Formula; Symmetry; Case; Functional; Remark; Result
C3 In2 N3 Zr8; No. 164; neutral V_{Zr} (next to 6 N), 48-atom cell; r2SCAN+D3(BJ); -; average DOS within approximately ±0.4 eV of the Fermi level 0.295 states/eV per atom
Cr1 Mo1 Sb4; No. 8; -; HISS; -; "average DOS within approximately ±0.4 eV of the Fermi level 0.274 states/eV per atom; largest atomic spin magnetic moment 3.677 μB"
As1 La2 Ni1; No. 62; -; HSE12; -; average DOS within approximately ±0.4 eV of the Fermi level 0.520 states/eV per atom
niggliite (PtSn); -; Ge_{Sn}, 25% Ge; r2SCAN+rVV10; -; average DOS within approximately ±0.4 eV of the Fermi level 0.364 states/eV per atom
Mo1 Nb2 Se4 Te2; No. 156; Ta_{Nb} (site 2 of 2), 12.5% Ta; r2SCAN+rVV10; doubtful: the cells may differ in a second way, such as a distortion that only some of them made, so their differences needn't come from the stated change; average DOS within approximately ±0.4 eV of the Fermi level 0.605 states/eV per atom
1T-LiTiS₂; No. 164; -; r2SCAN+rVV10; -; average DOS within approximately ±0.4 eV of the Fermi level 0.489 states/eV per atom
Au1 Ba2 Sr2 Zn1; No. 115; -; DFT-HSE06; -; "average DOS within approximately ±0.4 eV of the Fermi level 1.086 states/eV per atom; maximum zone-centre phonon frequency ω_max of the modelled cell 102.2 1/cm; enthalpy of mixing ΔH_mix from the P4/mmm end members Sr₄ZnAu and Ba₄ZnAu 1.601 meV atom⁻¹"
La2Au3AgSi4; P-4m2; neutral Si vacancy (site 2 of 3), 30-atom cell; DFT-PBEsol; -; average DOS within approximately ±0.4 eV of the Fermi level 0.363 states/eV per atom
HfTiV8Si6; C2; neutral V vacancy, 32-atom cell; r2SCAN+D3(BJ)-ATM; -; average DOS within approximately ±0.4 eV of the Fermi level 0.731 states/eV per atom
LaSi3; Pm-3m; -; DFT-PBEsol; -; "average DOS within approximately ±0.4 eV of the Fermi level 0.524 states/eV per atom; G_Hill 56.14 GPa; Hill Young's modulus EH 138.1 GPa; maximum zone-centre phonon frequency ω_max of the modelled cell 271.2 1/cm; VRH Poisson's ratio 0.230; longitudinal wave speed cL in a polycrystal 5.747 km/s"
As3 Pd4 Sr2; No. 5; -; SG4; -; average DOS within approximately ±0.4 eV of the Fermi level 0.435 states/eV per atom
HfTiWGe6; P2; neutral Hf vacancy, 36-atom cell; DFT-HSE06; -; average DOS within approximately ±0.4 eV of the Fermi level 0.284 states/eV per atom